PBEsol gives monoclinic TaLaN$_{2}$O (P2$_{1}$/c) a unit cell volume of 259.5 Å³ and a number of atoms in the cell of 20.

PET-OMat-S (machine-learned potential) gives tetragonal Cu$_{3}$NiCo (I4mm) a cell volume of 113.9 Å³ and a number of formula units Z of 2.

PBEsol predicts that orthorhombic Sn$_{2}$InPtBa (Imm2) has a unit cell volume (10 atoms) of 263.5 Å³.

r2SCAN predicts that tetragonal Mo$_{3}$B$_{2}$ (P4/mbm) has a volume of the unit cell (10 atoms) of 113.6 Å³ and a volume per atom of 11.36 Å³.

PBEsol+U predicts that trigonal SrCeO$_{3}$ (strontium cerium oxide) (P3m1) has a volume of the unit cell (5 atoms) of 75.33 Å³.

r2SCAN gives monoclinic TaLa$_{3}$O$_{4}$N$_{2}$ (Pc) a cell volume V of 306.8 Å³ and a number of formula units Z of 2.

LDA gives cubic AlF$_{3}$ (aluminium trifluoride) (Pm$\bar{3}$m) a conventional cell volume of 45.35 Å³ and a number of atoms in the cell of 4.

r2SCAN predicts that orthorhombic Co$_{5}$RuMo$_{2}$ (Amm2) (remark: doubtful: a missing or small moment may come from starting with too little spin, or none) has a unit cell volume (Z = 2) of 187.5 Å³.

r2SCAN predicts that trigonal InBNP (P3m1) has a cell volume V of 55.55 Å³ and a number of atoms in the cell of 4.

r2SCAN+rVV10 predicts that CsAgS4 (P212121) has a conventional cell volume (24 atoms) of 646.3 Å³.

r2SCAN+rVV10 predicts that orthorhombic ScRbF$_{4}$ (Cmcm) has a cell volume V of 404.4 Å³ and a number of formula units Z of 4.

r2SCAN predicts that cubic Sr$_{2}$LiBrO$_{6}$ (Fm$\bar{3}$m) has a unit cell volume of 462.4 Å³ and a number of atoms in the cell of 40.

PBEsol gives cubic ZnInTlMgF$_{6}$ (F$\bar{4}$3m) a unit cell volume (40 atoms) of 547.0 Å³.

r2SCAN+rVV10 gives rhombohedral SnIn$_{4}$LaS$_{8}$ (R3m) a volume of the conventional unit cell (hexagonal axes, 42 atoms) of 1092 Å³.

r2SCAN predicts that orthorhombic CrCuSrSe$_{3}$ (Cmcm) has a unit-cell volume of 511.7 Å³ and a number of atoms in the cell of 24.

r2SCAN predicts that tetragonal FeH$_{2}$ (ferrous hydride) (I4/mmm) has a cell volume of 111.8 Å³ and a number of formula units Z of 6.

r2SCAN gives rhombohedral Be$_{3}$W (R$\bar{3}$m) a volume of the conventional unit cell (hexagonal axes, 36 atoms) of 345.2 Å³.

r2SCAN+D4 predicts that tetragonal SbOCl (antimony chloride oxide) (P4/nmm) has a volume of the conventional unit cell of 106.2 Å³, a number of atoms in the cell of 6 and a volume per atom of 17.70 Å³.

r2SCAN gives orthorhombic W$_{3}$ZrSi$_{4}$ (Cmc2$_{1}$) a unit cell volume (Z = 4) of 477.7 Å³ and a volume per atom of 14.93 Å³.

r2SCAN predicts that cubic In (indium metal) (I$\bar{4}$3d) has a conventional cell volume (12 atoms) of 318.4 Å³ and a volume per atom of 26.53 Å³.

WC predicts that rhombohedral BiRbS$_{2}$ (R3m) has a conventional cell volume (hexagonal axes, Z = 3) of 337.8 Å³.

r2SCAN predicts that triclinic Zr$_{7}$GeO$_{16}$ (P1) has a cell volume V (Z = 2) of 555.8 Å³.

r2SCAN gives fcc rhodium monohydride a unit cell volume of 65.12 Å³ and a number of formula units Z of 4.

LDA predicts that hexagonal BaO (baria) (P6$_{3}$mc) has a volume of the conventional unit cell of 181.8 Å³ and a number of formula units Z of 4.

r2SCAN+rVV10 gives rhombohedral Sr$_{2}$Na$_{2}$NF$_{3}$ (R$\bar{3}$m) a unit cell volume (hexagonal axes) of 372.2 Å³ and a number of atoms in the cell of 24.

LDA predicts that monoclinic Nb$_{3}$ZrSi$_{4}$ (Pm) has a unit cell volume (Z = 1) of 123.4 Å³.

PBEsol gives tetragonal CuV$_{7}$ (I4/mmm) a cell volume V of 204.3 Å³, a number of atoms in the cell of 16 and a volume per atom of 12.77 Å³.

r2SCAN+rVV10 gives triclinic Sn$_{2}$SiTe$_{6}$ (P$\bar{1}$) a unit cell volume (Z = 6) of 1730 Å³ and a volume per atom of 32.04 Å³.

r2SCAN gives CuPt-ordered GaInP$_{2}$ (R3m) a volume of the conventional unit cell (hexagonal axes) of 275.4 Å³ and a number of formula units Z of 3.

r2SCAN predicts that Be2B2O5 (C2) has a unit-cell volume of 247.3 Å³, a number of formula units Z of 4 and a volume per atom of 6.870 Å³.

r2SCAN predicts that NiBe7B (R3m) has a volume of the conventional unit cell (hexagonal axes, Z = 3) of 219.8 Å³.

r2SCAN+U gives Cs2CrF4 (P4/mmm) a cell volume (Z = 1) of 174.1 Å³.